First-principles data

At the r2SCAN level, α-AlNaO2 (at 600 kelvin) shows a 50% quantile of the κ_L-weighted phonon frequency distribution for a 100 nm grain size of 234 cm-1 and a 90% quantile of the κ_L-weighted phonon frequency distribution for a 100 nm grain size of 486 cm-1. At the r2SCAN+U level, orthorhombic VLa3O6 (space group No. 36) (at 300 kelvin) shows a 50% quantile of the κ_L-weighted phonon frequency distribution for a 100 nm grain size of 55 cm-1 and a 90% quantile of the κ_L-weighted phonon frequency distribution for a 100 nm grain size of 213 cm-1. At the r2SCAN+rVV10 level, monoclinic ordered Ba0.25Sr0.25Ca0.5Se (space group No. 10) (at 300 kelvin) shows a 50% quantile of the κ_L-weighted phonon frequency distribution for a 100 nm grain size of 66 cm-1 and a 90% quantile of the κ_L-weighted phonon frequency distribution for a 100 nm grain size of 125 cm-1. At the r2SCAN+rVV10 level, hexagonal ordered MoTe1.5Se0.5 (space group No. 187) (at 600 kelvin) shows a 50% quantile of the κ_L-weighted phonon frequency distribution for a 100 nm grain size of 65 cm-1 and a 90% quantile of the κ_L-weighted phonon frequency distribution for a 100 nm grain size of 112 cm-1. According to r2SCAN, tetragonal MnCeAsO (space group No. 129) (at 600 kelvin) has a 50% quantile of the κ_L-weighted phonon frequency distribution for a 100 nm grain size of 73 cm-1 and a 90% quantile of the κ_L-weighted phonon frequency distribution for a 100 nm grain size of 311 cm-1. At the r2SCAN+U level, rhombohedral TiFe3Bi3BaO12 (space group No. 146) (at 300 kelvin) shows a 50% quantile of the κ_L-weighted phonon frequency distribution for a 100 nm grain size of 50 cm-1 and a 90% quantile of the κ_L-weighted phonon frequency distribution for a 100 nm grain size of 215 cm-1. According to r2SCAN, trigonal GaSiO3 (space group No. 162) (at 300 kelvin) has a 50% quantile of the κ_L-weighted phonon frequency distribution for a 100 nm grain size of 116 cm-1 and a 90% quantile of the κ_L-weighted phonon frequency distribution for a 100 nm grain size of 377 cm-1. According to r2SCAN, huntite-type GdAl3B4O12 (at 300 kelvin) has a 50% quantile of the κ_L-weighted phonon frequency distribution for a 100 nm grain size of 137 cm-1 and a 90% quantile of the κ_L-weighted phonon frequency distribution for a 100 nm grain size of 316 cm-1. At the r2SCAN+rVV10 level, monoclinic Y3LaSe6 (space group No. 11) (at 600 kelvin) shows a 50% quantile of the κ_L-weighted phonon frequency distribution for a 100 nm grain size of 54 cm-1 and a 90% quantile of the κ_L-weighted phonon frequency distribution for a 100 nm grain size of 123 cm-1. At the r2SCAN+rVV10 level, tetragonal In2CuAgTe4 (space group No. 82) (at 300 kelvin) shows a 50% quantile of the κ_L-weighted phonon frequency distribution for a 100 nm grain size of 32 cm-1 and a 90% quantile of the κ_L-weighted phonon frequency distribution for a 100 nm grain size of 77 cm-1. According to r2SCAN, monoclinic RhPtCa2O6 (space group No. 12) (at 300 kelvin) has a 50% quantile of the κ_L-weighted phonon frequency distribution for a 100 nm grain size of 131 cm-1 and a 90% quantile of the κ_L-weighted phonon frequency distribution for a 100 nm grain size of 306 cm-1. According to r2SCAN, monoclinic IrSb2 (space group No. 14) (at 600 kelvin) has a 50% quantile of the κ_L-weighted phonon frequency distribution for a 100 nm grain size of 73 cm-1 and a 90% quantile of the κ_L-weighted phonon frequency distribution for a 100 nm grain size of 134 cm-1. At the r2SCAN level, AgGaGeS4 (space group I-4) (at 600 K) shows a 50% quantile of the κ_L-weighted phonon frequency distribution for a 100 nm grain size of 39 cm-1 and a 90% quantile of the κ_L-weighted phonon frequency distribution for a 100 nm grain size of 103 cm-1. At the r2SCAN level, BaMg5Si3 (space group Cmcm) (at 600 K) shows a 50% quantile of the κ_L-weighted phonon frequency distribution for a 100 nm grain size of 71 cm-1 and a 90% quantile of the κ_L-weighted phonon frequency distribution for a 100 nm grain size of 245 cm-1. At the r2SCAN level, tetragonal WZnMg2N4 (space group No. 121) (at 600 kelvin) shows a 50% quantile of the κ_L-weighted phonon frequency distribution for a 100 nm grain size of 91 cm-1 and a 90% quantile of the κ_L-weighted phonon frequency distribution for a 100 nm grain size of 239 cm-1. At the r2SCAN level, orthorhombic Zn3Cs2O4 (space group No. 72) (at 300 kelvin) shows a 50% quantile of the κ_L-weighted phonon frequency distribution for a 100 nm grain size of 64 cm-1 and a 90% quantile of the κ_L-weighted phonon frequency distribution for a 100 nm grain size of 208 cm-1.